According to Boltzmann equation in r2SCAN+U, orthorhombic CrVO4 [Cmcm] (remark: without scattering by spins) has a κ$_L$,max/κ$_L$,min at 300 K from the r²SCAN+U phonon BTE of 1.11, a lattice thermal conductivity along the least conductive direction at 300 K (BTE, r2SCAN+U) of 26.47 W/(m·K) and an average κ$_{lat}$ (r2SCAN+U, 300 K) of 28.27 W/(m·K).
At the Boltzmann equation in r2SCAN+U level, FeMg$_2$O$_6$Sb [R3, no. 146] (remark: without scattering by spins) shows a κ$_L$,max/κ$_L$,min at 300 K from the r²SCAN+U phonon BTE of 1.08, a lattice thermal conductivity along the least conductive direction at 300 K (BTE, r2SCAN+U) of 11.95 W/(m·K), a r2SCAN+U BTE lattice thermal conductivity κ$_{lat}$ at 300 K, averaged over x, y and z of 12.27 W/(m·K) and an average lattice thermal conductivity at 300 K for a grain size of 20 nm (r2SCAN+U) of 3.8 W/(m·K).
At the Boltzmann equation in r2SCAN+U level, Mg$_{14}$O$_{16}$VZn [P4/mmm, no. 123] (remark: without scattering by spins) shows a κ$_L$,max/κ$_L$,min at 300 K from the r²SCAN+U phonon BTE of 1.12, a lattice thermal conductivity along the least conductive direction at 300 K (BTE, r2SCAN+U) of 25.28 W/(m·K) and an average κ$_{lat}$ (r2SCAN+U, 300 K) of 26.3 W/(m·K).